First-principles data

## triclinic NaPb2VF8 (P-1, no. 2)
r2SCAN+U results
E_above_hull: 48 meV/atom
calculated density: 5.98 g cm⁻³
energy of formation including the spin-orbit interaction: -2.764 eV/atom

## tetragonal Mg5Hf3 (I4/mmm, no. 139)
PBEsol results
ΔEf: 0.19 eV/atom

## TbPt2Si (Pnma)
r2SCAN results
volume-specific absorption cross-section σ_abs/V of a small sphere in H₂O (400–700 nm): 14 μm²/μm³
volume-specific absorption cross-section σ_abs/V of a small sphere in H₂O (700–1350 nm): 5.0 μm²/μm³

## orthorhombic SiTe (silicon monotelluride) (Imma, no. 74)
HSE06+D3(BJ) results
remark: doubtful
calculated smallest direct gap: 0.243 eV

## monoclinic Ta8VGa2 (C2/m, no. 12)
r2SCAN results
colour parameter L*: 79
a* (CIELAB colour): 1
CIELAB b*: 4
C*: 4

## tetragonal Au2InSn2Sb (P-4m2, no. 115)
PBEsol results
mean density of states in a window of roughly ±0.2 eV centred on EF: 0.420 states/eV per atom
Drude plasma energy ħω_p averaged over directions: 6.089 eV
ab-plane unscreened plasma frequency: 5.853 eV
c-axis Drude plasma frequency: 6.535 eV
bulk resistivity × MFP, directional mean: 13.15 10⁻¹⁶ Ω m²
basal-plane ρλ: 13.83 10⁻¹⁶ Ω m²

## AgCO3 (C2/c), at 300 K
r2SCAN results
median group velocity of heat-carrying phonons along the direction of highest thermal conductivity: 2.6 km s⁻¹

## tetragonal HfPd9In2 (P4/mmm, no. 123)
r2SCAN results
ΔEf: -0.64 eV/atom

## tetragonal Sr5SnGe2 (I4/mcm, no. 140)
r2SCAN results
Vzz(Sn): -1.38 ×10²¹ V/m²
ηQ(Sn): 0.00
Vzz(Ge): 12.4 ×10²¹ V/m²
ηQ(Ge): 0.14
Ge NQCC (absolute value): 58.7 MHz
highest-frequency Ge NQR line: 9.76 MHz

## InB5O8(OH)2 (C2)
r2SCAN results
elastic constant C46: -6.3 GPa

## orthorhombic Ca3AgIn2 (Cmmm, no. 65)
r2SCAN results
reflectivity (450 nm): 51 %
reflectivity (550 nm): 52 %
reflectivity (633 nm): 60 %
reflectivity (650 nm): 62 %

## hexagonal EuBe3O4 (P-62c, no. 190)
r2SCAN results
net spin moment: 0.88 Bohr magnetons per atom